{"formula": "K₃NaP₂O₆F₂", "sg": "No. 164", "xc": "DFT (r2SCAN)", "∂Eg/∂p [meV/GPa]": 115, "calculated band-gap deformation potential dE_g/d ln V [eV]": -4.33, "calculated rate of change of the minimum vertical gap with the natural logarithm of volume [eV]": -4.33, "incompressibility K [GPa]": 37.8}
{"formula": "BaCaPdO₃", "sg": "No. 12", "xc": "DFT (r2SCAN)", "∂Eg/∂p [meV/GPa]": -4.8, "calculated band-gap deformation potential dE_g/d ln V [eV]": 0.49, "calculated rate of change of the minimum vertical gap with the natural logarithm of volume [eV]": -1.16, "incompressibility K [GPa]": 102}
{"formula": "C4H9NO", "sg": "P21/c", "xc": "r2SCAN+rVV10", "∂Eg/∂p [meV/GPa]": -4.4, "calculated band-gap deformation potential dE_g/d ln V [eV]": 0.05, "calculated rate of change of the minimum vertical gap with the natural logarithm of volume [eV]": -0.32, "incompressibility K [GPa]": 11.4}
{"formula": "ordered Rb₂Se₀.₅S₀.₅", "sg": "No. 123", "xc": "r2SCAN+rVV10", "∂Eg/∂p [meV/GPa]": 110, "calculated band-gap deformation potential dE_g/d ln V [eV]": -1.93, "calculated rate of change of the minimum vertical gap with the natural logarithm of volume [eV]": -1.81, "incompressibility K [GPa]": 17.5}
{"formula": "CeAcBeN₃", "sg": "No. 11", "xc": "DFT (r2SCAN)", "∂Eg/∂p [meV/GPa]": -5.1, "calculated band-gap deformation potential dE_g/d ln V [eV]": 0.66, "calculated rate of change of the minimum vertical gap with the natural logarithm of volume [eV]": 0.85, "incompressibility K [GPa]": 128}
{"formula": "RuSbO4", "sg": "P21/c", "xc": "DFT (r2SCAN)", "∂Eg/∂p [meV/GPa]": -3.2, "calculated band-gap deformation potential dE_g/d ln V [eV]": 0.73, "calculated rate of change of the minimum vertical gap with the natural logarithm of volume [eV]": 0.27, "logarithmic volume derivative of the magnetic moment": 0.66, "incompressibility K [GPa]": 226}
{"formula": "Cu₂HfSe₂S", "sg": "No. 12", "xc": "DFT (r2SCAN)", "∂Eg/∂p [meV/GPa]": -29.1, "calculated band-gap deformation potential dE_g/d ln V [eV]": 1.53, "calculated rate of change of the minimum vertical gap with the natural logarithm of volume [eV]": 0.72, "incompressibility K [GPa]": 52.5}
{"formula": "ZnAlVO₄", "sg": "No. 74", "xc": "r2SCAN+U", "∂Eg/∂p [meV/GPa]": -0.9, "calculated band-gap deformation potential dE_g/d ln V [eV]": 0.18, "calculated rate of change of the minimum vertical gap with the natural logarithm of volume [eV]": 0.37, "logarithmic volume derivative of the magnetic moment": 0.14, "incompressibility K [GPa]": 198}
{"formula": "MnSn(PO₄)₂", "sg": "No. 11", "xc": "r2SCAN+U", "∂Eg/∂p [meV/GPa]": -23.2, "calculated band-gap deformation potential dE_g/d ln V [eV]": 1.01, "calculated rate of change of the minimum vertical gap with the natural logarithm of volume [eV]": 0.92, "logarithmic volume derivative of the magnetic moment": 0.01, "incompressibility K [GPa]": 43.5}
{"formula": "C₁₀H₂₂N₄O₁₀", "sg": "No. 5", "xc": "r2SCAN+rVV10", "∂Eg/∂p [meV/GPa]": -14.4, "calculated band-gap deformation potential dE_g/d ln V [eV]": 0.43, "calculated rate of change of the minimum vertical gap with the natural logarithm of volume [eV]": 0.21, "incompressibility K [GPa]": 29.9}
{"formula": "C₁₁H₉NO₄", "sg": "No. 4", "xc": "r2SCAN+rVV10", "∂Eg/∂p [meV/GPa]": -59.9, "calculated band-gap deformation potential dE_g/d ln V [eV]": 0.82, "calculated rate of change of the minimum vertical gap with the natural logarithm of volume [eV]": 0.83, "incompressibility K [GPa]": 13.7}
{"formula": "Cu₂MoO₄", "sg": "No. 227", "xc": "DFT (r2SCAN)", "∂Eg/∂p [meV/GPa]": -14.1, "calculated band-gap deformation potential dE_g/d ln V [eV]": 1.76, "calculated rate of change of the minimum vertical gap with the natural logarithm of volume [eV]": 1.76, "incompressibility K [GPa]": 125}